First-principles data

[DFT (r2SCAN)] corundum-type vanadium sesquioxide (remark: other calculations of this phase find no net moment): net magnetic moment per formula unit = 4.0 μB
[DFT (r2SCAN)] Co2Ni2GeSi in P4mm (remark: another spin order may be lower): net magnetic moment per formula unit = 1.81 μB
[r²SCAN+rVV10] Li5Fe2N4 in C2: net magnetic moment per formula unit = 1.0 μB
[DFT (r2SCAN)] Cr2F7K in Cmmm, No. 65 (remark: not the ground state): net magnetic moment per formula unit = 6.0 μB
[DFT-LDA] ErP2 in P6/mmm (remark: another spin order may be lower): net magnetic moment per formula unit = 2.29 μB
[DFT (PBE)] P3Ti4 in I-43d, No. 220: net magnetic moment per formula unit = 0.00 μB
[r²SCAN+D4] CNSeI in P21: net magnetic moment per formula unit = 0.00 μB
[DFT (r2SCAN)] AlCoSi in P4mm, No. 99: net magnetic moment per formula unit = 0.00 μB
[DFT (r2SCAN)] CaZrCoSi in P4/nmm: net magnetic moment per formula unit = 0.00 μB
[r²SCAN+U] FeMnO3 in C2/c, No. 15: net magnetic moment per formula unit = 0.00 μB
[DFT (r2SCAN)] double perovskite IrNd2O6Zn (remark: 4f moments left out): net magnetic moment per formula unit = 0.00 μB
[DFT (r2SCAN)] Br2Ge5In4Se4 in R-3m, No. 166: net magnetic moment per formula unit = 0.00 μB
[r²SCAN+U] manganese titanate-II: net magnetic moment per formula unit = 0.00 μB
[DFT (r2SCAN)] GeNi9 in Amm2, No. 38: net magnetic moment per formula unit = 5.07 μB
[DFT (r2SCAN)] Al6Ca4Ge6Li in Im-3m, No. 229: net magnetic moment per formula unit = 0.00 μB
[DFT (r2SCAN)] Ca2F7Lu in C2/c, No. 15: net magnetic moment per formula unit = 0.00 μB